Calculated properties

formula, symmetry, case, functional, remark, result
TeSeO4, "Cc, No. 9", "S(O) center, site 4a at 0.5 0.25 0.82", r²SCAN with HSE06 band edges, further charges may be stable, transition level above valence band (+4/+2) 0.86 eV; transition level below conduction band (+4/+2) 3.33 eV; transition level above valence band (+2/0) 1.16 eV; transition level below conduction band (+2/0) 3.03 eV; transition level above valence band (0/-2) 2.74 eV; transition level below conduction band (0/-2) 1.45 eV
ordered ZnSe0.75S0.25, "P-43m, No. 215", H(i) center, DD-RSH-CAM, -, transition level above valence band (+1/-1) 2.25 eV; transition level below conduction band (+1/-1) 0.96 eV
Ba2Mg(BO3)2, "R-3m, No. 166", Be(B) center, hybrid DFT (HSE06), further charges may be stable, transition level above valence band (0/-1) 0.76 eV; transition level below conduction band (0/-1) 5.84 eV
Y2OS2, "P2_1/c, No. 14", "O(S) center, site 4e at 0.18 0.63 0.58", r²SCAN with HSE06 band edges, -, transition level above valence band (+1/0) 0.31 eV; transition level below conduction band (+1/0) 3.27 eV
silver zinc phosphate, "P2_1, No. 4", "V(Zn) center, site 2a at 0.48 0.69 0.17", r²SCAN with HSE06 band edges, further charges may be stable, transition level above valence band (-1/-2) 2.45 eV; transition level below conduction band (-1/-2) 1.44 eV
ZnInGaO4, R3m, Ta on Ga's site, r²SCAN with HSE06 band edges, further charges may be stable, transition level above valence band (+2/+1) 2.90 eV; transition level below conduction band (+2/+1) 0.11 eV; transition level below conduction band (+1/0) 0.03 eV
wolframite-type magnesium molybdate, -, "Cl(O) center, site 4g at 0.28 0.39 0.06", r²SCAN with HSE06 band edges, further charges may be stable, transition level above valence band (+1/0) 3.05 eV; transition level below conduction band (+1/0) 0.90 eV
Ag10Si4O13, "P-1, No. 2", "As(Si) center, site 2i at 0.07 0.97 0.25", r²SCAN with HSE06 band edges, -, transition level above valence band (+1/0) 1.58 eV; transition level below conduction band (+1/0) 0.05 eV